{"formula": "ScIrIn2", "sg": "Cmcm", "xc": "DFT-r2SCAN", "real dielectric function ε1(633 nm)": 6.3, "Im(ε) at 633 nm": 22}
{"formula": "W3GaC2", "sg": "P63/mmc", "xc": "r2SCAN-L", "remark": "doubtful: it includes the strain energy of another functional's geometry", "formation enthalpy [eV atom⁻¹]": 0.2}
{"formula": "MgV2Ir3", "sg": "P4/mmm", "xc": "DFT-r2SCAN", "net magnetic moment μ [μB per atom]": 0.0}
{"formula": "Li2MnFe(BO3)2", "sg": "Cc", "xc": "r2SCAN+U", "electron effective mass along a direction 11° from [001] [m_e]": 0.63, "b-axis electron effective mass [m_e]": 0.85, "me* (11° from a*) [m_e]": 1.0}
{"formula": "Pb2NbTaO6", "sg": "P4/mmm", "case": "at 4 GPa", "xc": "DFT-PBEsol", "DOS within ~0.2 eV of EF [states/eV per atom]": 0.408}
{"formula": "MgCd3O4", "sg": "Cmmm, no. 65", "xc": "DFT-r2SCAN", "electron density-of-states effective mass [m_e]": 0.19, "Nc at 300 K [per cm³]": 2.2e+18, "ΔE to next CB [eV]": 4.22, "effective hole mass [m_e]": 0.86, "density of states effective mass of holes [m_e]": 2.4, "effective density of states in the valence band at 300 K [per cm³]": 9.4e+19}
{"formula": "BaRhSb", "sg": "P2_13, no. 198", "xc": "r2SCAN+rVV10", "Sb-site Vzz [×10²¹ V/m²]": 14.1, "EFG asymmetry parameter η at the Sb site": 0.00, "unsigned quadrupole coupling constant (QCC) of Sb [MHz]": 185, "Sb NQR frequency ν_NQR (highest line) [MHz]": 55.6}
{"formula": "C40 tantalum disilicide", "sg": "P6_422, no. 181", "case": "-1% [11-20] uniaxial strain", "xc": "DFT-HSE06", "DOS within ~0.2 eV of EF [states/eV per atom]": 0.255}
{"formula": "NaCoRuCl6", "sg": "C2, no. 5", "xc": "r2SCAN+U", "mean net atomic charge of Na from Bader analysis [e]": 0.90, "mean net atomic charge of Co from Bader analysis [e]": 1.28, "mean net atomic charge of Ru from Bader analysis [e]": 1.23, "mean net atomic charge of Cl from Bader analysis [e]": -0.57}
{"formula": "PdSnTe", "sg": "Pca2_1, no. 29", "xc": "DFT-r2SCAN", "real dielectric function ε1(633 nm)": 5.0, "Im(ε) at 633 nm": 33}
{"formula": "trigonal barium silicide", "case": "sheared by +5.4% between the [0001] and [1-100] axes", "xc": "DFT-r2SCAN", "wavenumber of the lowest-lying optical phonon at the Brillouin zone centre (negative if imaginary) [cm⁻¹]": 112.6, "λ": 0.366, "300 K electron mean free path [nm]": 8.667}
{"formula": "LaAgSb2", "sg": "P4/nmm", "case": "holes", "xc": "r2SCAN + SOC", "remark": "The undoped crystal's own electrons and holes change the coefficient by 10 μV/K or more up to 10²¹ per cm³ at 300 K, up to 10²¹ at 600 K and up to 10²¹ at 900 K, and the second set's often at heavier doping and lower temperature too. Those values, of which some even have their sign reversed, hang on the overlap, and on giving electrons and holes the same relaxation time. r2SCAN can close a real gap", "thermoelectric power at 900 K and a carrier density of 1e+21 cm⁻³ [μV/K]": -39}
{"formula": "RbNaHfTe3", "sg": "C2/c", "xc": "r2SCAN+rVV10", "Rb-site Vzz [×10²¹ V/m²]": -2.07, "EFG asymmetry parameter η at the Rb site": 0.64, "unsigned quadrupole coupling constant (QCC) of Rb [MHz]": 6.69, "Rb NQR frequency ν_NQR (highest line) [MHz]": 3.57, "Na-site Vzz [×10²¹ V/m²]": -0.44, "EFG asymmetry parameter η at the Na site": 0.07}
{"formula": "scandium carbodiimide", "sg": "R-3c, no. 167", "case": "Sc_i, chemical potentials set by the host's decomposition products", "xc": "r2SCAN with HSE06 band edges", "remark": "further charges may be stable", "formation energy at the VBM for charge state -3 [eV]": 15.27}
{"formula": "NaIn2F7", "sg": "Cmmm, no. 65", "xc": "DFT-r2SCAN", "mean net atomic charge of Na from Bader analysis [e]": 0.95, "mean net atomic charge of In from Bader analysis [e]": 2.24, "mean net atomic charge of F from Bader analysis [e]": -0.78}
{"formula": "BeAl2SiN4", "sg": "I-42m, no. 121", "case": "H_i, growth conditions giving the lowest defect formation energy", "xc": "r2SCAN with HSE06 band edges", "E_form (EF at midgap) [eV]": 1.31}
{"formula": "Bi3InS6", "sg": "Cmc2_1, no. 36", "xc": "r2SCAN and r2SCAN+rVV10", "max. EO coefficient rij [pm/V]": 13.4, "(n³r)_max [pm/V]": 496, "largest n³r divided by the dielectric constant along the field [pm/V]": 6.31}
{"formula": "W2IrRh", "sg": "Pmma, no. 51", "case": "(1+1) SL", "xc": "DFT-PBEsol", "DOS within ~0.4 eV of EF [states/eV per atom]": 0.685}
{"formula": "double perovskite Ca2LuNbO6", "case": "T/K = 300", "xc": "DFT-r2SCAN", "lattice thermal conductivity κL in the a direction [W/m·K]": 3.0, "κL along b [W/m·K]": 3.0, "κL,c [W/m·K]": 3.1}
{"formula": "C14H10N4O4", "sg": "P-1, no. 2", "case": "0.5 GPa", "xc": "HSE06+BSE", "binding energy Eb of the lowest-energy direct exciton [eV]": 2.923}
{"formula": "Cu8Ga7SiO16", "sg": "C2/m, no. 12", "xc": "r2SCANh", "computed VBM–CBM gap [eV]": 0.0}
{"formula": "InB3O6", "sg": "C2", "xc": "DFT-r2SCAN", "mass per unit volume [g/cm^3]": 3.36, "energy above the convex hull of competing phases [meV atom⁻¹]": 47, "E_coh [eV atom⁻¹]": 6.14}
{"formula": "SrAuAs", "sg": "P6_3/mmc, no. 194", "xc": "DFT-r2SCAN", "real dielectric function ε1(633 nm)": 18, "Im(ε) at 633 nm": 6.9}
{"formula": "Mg7Zr", "sg": "P-6m2, no. 187", "xc": "DFT-r2SCAN", "absorption cross section per unit volume of a small sphere in water from 400 to 700 nm [μm²/μm³]": 15, "absorption cross section per unit volume of a small sphere in water from 700 to 1350 nm [μm²/μm³]": 4.0}
{"formula": "ScPd2Si", "sg": "Cmcm", "xc": "DFT-r2SCAN", "Sc 3d PDOS per atom integrated over occupied states": 1.8, "occupied Sc 3d band centre relative to EF [eV]": -2.25, "Pd 4d PDOS per atom integrated over occupied states": 9.2, "occupied Pd 4d band centre relative to EF [eV]": -3.86, "Si 3p PDOS per atom integrated over occupied states": 3.0, "occupied Si 3p band centre relative to EF [eV]": -4.03}
{"formula": "Ti6Ru2CoNiCu2", "sg": "I4mm, no. 107", "xc": "DFT-PBEsol", "remark": "doubtful: the cell and its end members may not have kept one structure", "enthalpy of mixing ΔH_mix from the P4mm end members Ti3RuCoCu and Ti3RuNiCu [meV atom⁻¹]": -0.678}
{"formula": "K3AcBi2S6", "sg": "C2/m", "xc": "r2SCAN + SOC", "magnitude of the valence-band spin splitting [meV]": 0.00, "spin-splitting coefficient αVB [eV Å]": 0.00, "spin splitting ΔCB [meV]": 0.00, "CB spin-splitting coefficient α [eV Å]": 0.00}
{"formula": "InGaZnO4", "sg": "P2/m", "case": "N on O's site next to a vacancy of Zn, an ordered alloy", "xc": "DFT-HSE06", "remark": "the host may rearrange around N_O–v_Zn(+5); N_O–v_Zn(+5) may not be converged; N_O–v_Zn can rearrange into a lower defect", "metastable (+5/+4) thermodynamic transition level above the valence band edge [eV]": 1.07, "metastable (+5/+4) thermodynamic transition level below the conduction band edge [eV]": 1.91}
{"formula": "aluminum orthoniobate", "sg": "P2/c, no. 13", "xc": "DFT-r2SCAN", "Debye temperature (elastic) [K]": 672.5}
{"formula": "Na2Ti7V2TcO22", "sg": "R-3, no. 148", "xc": "r2SCAN+U", "net magnetisation per magnetic atom with non-collinear spins allowed [μ_B]": 0.00}
{"formula": "Al5As3S3", "sg": "Pmm2, no. 25", "case": "As_i", "xc": "r2SCAN with HSE06 band edges", "(+2/+1) thermodynamic transition level above the valence band edge [eV]": 0.23, "(+2/+1) thermodynamic transition level below the conduction band edge [eV]": 2.07, "(+1/0) thermodynamic transition level above the valence band edge [eV]": 1.36, "(+1/0) thermodynamic transition level below the conduction band edge [eV]": 0.95, "(0/-1) thermodynamic transition level above the valence band edge [eV]": 1.40, "(0/-1) thermodynamic transition level below the conduction band edge [eV]": 0.90}
{"formula": "Ag8Hg3Sn4TaSe16", "sg": "P1, no. 1", "xc": "r2SCAN+rVV10", "atomic volume [Å3/atom]": 27}